{"compound": "tetragonal Al₂AuSrGe", "space_group": "No. 107", "method": "mBEEF", "unit cell volume [Å³]": 207.6, "number of formula units Z": 2, "volume per atom [Å³]": 20.76}
{"compound": "monoclinic Cd₄GeSiO₈", "space_group": "No. 10", "method": "PET-MAD-S 1.6 (machine-learned potential)", "unit cell volume (14 atoms) [Å³]": 155.8}
{"compound": "monoclinic Ga₈N₄P₂SbAs", "space_group": "No. 8", "method": "r²SCAN", "unit cell volume (32 atoms) [Å³]": 534.8, "volume per atom [Å³]": 16.71}
{"compound": "RuZn2", "space_group": "P4/mmm", "method": "r²SCAN", "unit cell volume [Å³]": 50.70, "number of atoms in the cell": 3}
{"compound": "Pd2Si", "space_group": "P4/nmm", "method": "optB86b-vdW", "unit cell volume [Å³]": 87.90, "number of atoms in the cell": 6}
{"compound": "trigonal Nb₂HfC₃", "space_group": "No. 164", "method": "r²SCAN", "unit cell volume (Z = 1) [Å³]": 69.84}
{"compound": "Ti2Cr2CN3", "space_group": "Cmm2", "method": "MACE-MPA-0 (machine-learned potential)", "unit cell volume [Å³]": 143.5, "number of formula units Z": 2}
{"compound": "orthorhombic TiTaHf₂N₄", "space_group": "No. 65", "method": "PBEsol", "unit cell volume [Å³]": 171.8, "number of atoms in the cell": 16}
{"compound": "monoclinic Al₆Cu₄CoNi", "space_group": "No. 10", "method": "SevenNet-l3i5 (machine-learned potential)", "unit cell volume [Å³]": 159.5, "number of atoms in the cell": 12}
{"compound": "rhombohedral PdCo", "space_group": "No. 166", "method": "PBEsol", "unit cell volume (hexagonal axes, Z = 6) [Å³]": 152.6}
{"compound": "tetragonal NbBiBa₂O₆", "space_group": "No. 123", "method": "PBEsol", "unit cell volume (10 atoms) [Å³]": 156.5}
{"compound": "orthorhombic Cs₂ZrO₃ (caesium zirconate)", "space_group": "No. 63", "method": "r2SCAN+rVV10", "unit cell volume (Z = 4) [Å³]": 510.5}
{"compound": "orthorhombic Al₂AuInP₄", "space_group": "No. 25", "method": "GFN1-xTB (tight binding)", "unit cell volume [Å³]": 180.7, "number of formula units Z": 1}
{"compound": "orthorhombic AlAgLa", "space_group": "No. 62", "method": "r²SCAN", "unit cell volume [Å³]": 285.7, "number of atoms in the cell": 12, "volume per atom [Å³]": 23.81}
{"compound": "tetragonal La₂SbSe", "space_group": "No. 123", "method": "PBEsol", "unit cell volume [Å³]": 122.4, "number of atoms in the cell": 4, "volume per atom [Å³]": 30.60}
{"compound": "monoclinic ZnHg₂Se₃", "space_group": "No. 9", "method": "HSE06", "unit cell volume (Z = 4) [Å³]": 651.6}